Calculated properties

r2SCAN with HSE06 band edges run on GaN(000-1) with a V₃Pt overlayer (remark: this method failed its lab check) finished: electron barrier = 1.04 eV, hole barrier = 2.11 eV
r2SCAN with HSE06 band edges run on β-Ga₂O₃(100) with a ScGa₃ overlayer (remark: this method failed its lab check) finished: electron barrier = 0.15 eV, hole barrier = 4.03 eV
r2SCAN+rVV10 with HSE06 band edges run on TiO2-ended BaTiO₃(001) (cubic perovskite structure)/CuAu(101) interface finished: electron barrier = 0.11 eV
r2SCAN+rVV10 with HSE06 band edges run on film of cubic HfN(100) on chalcopyrite CuInTe₂(001) (remark: this method failed a lab check: a barrier's change between two metals on one substrate) finished: electron barrier = 0.714 eV, hole barrier = 0.117 eV